We ran r²SCAN on orthorhombic Ir3PtCu2B3 (Amm2, #38) and found that its conventional cell volume (Z = 2) is 204.8 Å³ and its volume per atom is 11.38 Å³.

When triclinic Sr3Al3N5 (P-1, #2) is calculated with r²SCAN, the volume of the unit cell (22 atoms) is 322.3 Å³.

We ran r²SCAN on CeY2H6 (Immm) and found that its cell volume is 225.0 Å³, its number of atoms in the cell is 18 and its volume per atom is 12.50 Å³.

When rhombohedral Fe2Pt2SnSb (R3m, #160) is calculated with PBEsol, the unit cell volume (hexagonal axes) is 336.4 Å³ and the number of atoms in the cell is 18.

We ran r²SCAN on GeC (R3m) and found that its cell volume (hexagonal axes) is 500.1 Å³ and its number of formula units Z is 21.

We ran HSE06 on rhombohedral Zr5Al2B3 (R-3m, #166) and found that its volume of the unit cell (hexagonal axes, 30 atoms) is 535.0 Å³.

When cubic CuIn (Pm-3m, #221) is calculated with PBEsol, the unit cell volume (Z = 1) is 33.37 Å³ and the volume per atom is 16.68 Å³.

We ran HSEsol on orthorhombic In32TeSe32S15 (Imm2, #44) and found that its conventional cell volume is 5291 Å³ and its number of atoms in the cell is 160.